{"formula": "Ru2Ir", "sg": "Pnma", "xc": "r²SCAN", "ωp [eV]": 7.35, "RMS Fermi velocity [×10⁵ m/s]": 6.02, "ρ0λ product [×10⁻¹⁶ Ω m²]": 5.88, "ωp,min [eV]": 6.78, "ωp,max [eV]": 8.27, "ρ0λ along the best axis [×10⁻¹⁶ Ω m²]": 4.48}
{"formula": "Cs3K2UO6", "sg": "C2/m", "xc": "r²SCAN", "U magnetic moment [μ_B]": 0.05}
{"formula": "ordered Ba0.5Sr0.5Cl2", "sg": "P4/mmm", "case": "1/1 superlattice", "xc": "LDA", "conduction-band effective mass [m_e]": 0.37}
{"formula": "HgFeTi2", "sg": "P4/nmm", "xc": "r²SCAN", "maximum on-site magnetic moment [μ_B]": 1.90, "volume magnetization μ0M [T]": 0.00, "magnitude of the spin polarisation P at the Fermi energy [%]": 0.00}
{"formula": "zinc-blende magnesium monosulfide", "case": "H_i, in the growth limit that most favours this defect", "xc": "r2SCAN with HSE06 band edges", "formation energy at the VBM for charge state +1 [eV]": -0.21, "formation energy at the VBM for charge state 0 [eV]": 2.83, "formation energy at the VBM for charge state -1 [eV]": 4.84}
{"formula": "Pu2MnK3S6", "sg": "C2/m", "xc": "r2SCAN+rVV10", "formation energy from the elements [eV per atom]": -1.7}
{"formula": "NiRbCsI4", "sg": "P21/m", "xc": "r2SCAN+U+rVV10", "I 5p electron count per atom (filled states)": 5.6, "occupied I 5p band center relative to the valence band maximum [eV]": -1.16}
{"formula": "V4CuAlC2", "sg": "P-6m2", "xc": "r²SCAN", "ωp [eV]": 2.97, "RMS Fermi velocity [×10⁵ m/s]": 2.57, "ρ0λ product [×10⁻¹⁶ Ω m²]": 15.2, "ωp,min [eV]": 1.98, "ωp,max [eV]": 3.35, "ρ0λ along the best axis [×10⁻¹⁶ Ω m²]": 11.6}
{"formula": "FeLa3O", "sg": "Pm-3m", "xc": "LDA+U", "average DOS within approximately ±0.4 eV of the Fermi level [states/eV per atom]": 1.136, "electron spin polarization in an energy window around EF [%]": -26.08, "largest local magnetic moment (spin contribution) [μ_B]": 3.543}
{"formula": "kyanite (Al2SiO5)", "case": "(1 0 0) slab, terminated by O (out of AlO), with Al (out of AlO) and O beneath", "xc": "r²SCAN", "out-of-plane displacement of outer oxygen atoms (positive away from the slab centre) [Å]": 0.02}
{"formula": "Ru3Ta2C2N3", "sg": "P3m1", "xc": "HSE", "average DOS within approximately ±0.2 eV of the Fermi level [states/eV per atom]": 0.245}
{"formula": "Pt2YMg2", "sg": "I4/mmm", "xc": "r²SCAN", "average DOS within approximately ±0.2 eV of the Fermi level [states/eV per atom]": 0.470}
{"formula": "Sc3In2AgSe8", "sg": "R3m", "xc": "MACE-MPA-0 (machine-learned potential)", "Voigt–Reuss–Hill shear modulus [GPa]": 14.69, "Young's modulus (Voigt–Reuss–Hill average) [GPa]": 40.21, "c11 [GPa]": 73.62, "c12 [GPa]": 37.41, "c13 [GPa]": 39.27, "c33 [GPa]": 82.57}
{"formula": "BiNdBa2O6", "sg": "C2/m", "xc": "r²SCAN", "stiffness matrix element C46 [GPa]": -11.1}
{"formula": "In0.4375Ga0.5625As0.5P0.5/Al0.9375In0.0625As heterojunction on InP(001)", "xc": "HSE06 with spin–orbit coupling", "conduction band offset of Al0.9375In0.0625As with respect to In0.4375Ga0.5625As0.5P0.5 [eV]": 0.410, "valence band offset of In0.4375Ga0.5625As0.5P0.5 with respect to Al0.9375In0.0625As [eV]": 0.267, "calculated band gap Eg of In0.4375Ga0.5625As0.5P0.5 [eV]": 0.983, "calculated band gap Eg of Al0.9375In0.0625As [eV]": 1.660}
{"formula": "Sc2SbO2", "sg": "I4/mmm", "case": "(1 0 1) slab", "xc": "r²SCAN", "γ_surf [J/m^2]": 0.7}